Task: estimate the the bands' velocities (r2SCAN, with PBEsol's spin-orbit correction) result for Pt8In2As (P4/mmm).
Answer: r2SCAN plasma energy including any spin-orbit correction 2.76 eV

Q: What does r²SCAN give for iridium-193 Mössbauer spectra of Fe-Ru-Ir compound Fe3RuIr12 (P4/mmm, #123)?
A: The average isomer shift relative to Ir metal is 0.39 mm/s.

Task: estimate the r²SCAN result for a (001) slab of zinc nickel oxide (ZnNi2O4) (I4_1/a, #88) (top layer half a layer of Zn, then 2 O).
Answer: average surface energy 1.29 J/m2 and directionally averaged mean tensile surface stress f 2.8 N/m

Task: estimate the r²SCAN result for the Y-Mn-Ga-Al compound YMn4Ga4Al4 (I4/mmm, #139).
Answer: net spin moment 0.85 μB/atom

Q: What does r²SCAN give for Mo2BC (Cmcm, #63) (remark: Its bands change steeply within kT of the Fermi level, as in a semimetal, so the values depend strongly on where the functional puts the bands' edges)?
A: The resistivity ρa at room temperature is 35 μΩ·cm, the electrical resistivity along the b axis at room temperature is 63 μΩ·cm and the ρ (I ∥ c) at room temperature is 37 μΩ·cm.

Task: estimate the GGA-PBEsol result for Ge5Sn3C6 (Cm).
Answer: N(E) within ~0.4 eV of EF 0.214 states/eV per atom

Task: estimate the r²SCAN result for the Ca-Y-Mg compound Ca3Y2Mg4 (P-3m1, #164).
Answer: EFG tensor eigenvalue Vzz for Y -0.45 ×10²¹ V/m² and yttrium electric field gradient (EFG) asymmetry parameter 0.00

Q: What does r²SCAN give for the Th-Sc compound ThSc2 (R-3m, #166)?
A: The EFG tensor eigenvalue Vzz for Th is -4.55 ×10²¹ V/m², the thorium electric field gradient (EFG) asymmetry parameter is 0.00, the magnitude of the Th quadrupole coupling constant is 342 MHz, the highest pure quadrupole resonance frequency of thorium is 103 MHz, the EFG tensor eigenvalue Vzz for Sc is 1.54 ×10²¹ V/m² and the scandium electric field gradient (EFG) asymmetry parameter is 0.00.

Q: What does r²SCAN give for yttrium iron silicide (Y24FeSi7) (Pm, #6)?
A: The mean atomic volume is 28.0 A^3/atom.

Q: What does r²SCAN give for the Mo-Ru compound MoRu5 (Cm, #8)?
A: The worst-axis ρ0λ is 9.51 ×10⁻¹⁶ Ω m².

Task: estimate the N12 result for Mn substituting for Bi in rhombohedral Bi2Te3 (R-3m) (1 in 14).
Answer: net spin magnetisation per cell 4 μB and maximum site-projected spin moment 3.741 μB

Q: What does r²SCAN give for the Mg-Ru-Ir compound MgRuIr6 (P4/mmm, #123)?
A: The absorptive part ε2 of the interband dielectric function averaged from 800 to 2500 nm is 81.